the study of adsorption in HSE06+D4 (starting from r²SCAN's structures) gives the (010) surface plane of La$_{2}$O$_{4}$ [C2/m] (slab: large) a ΔE$_{ads}$(OH) at the HSE06-D4 level of 0.57 eV.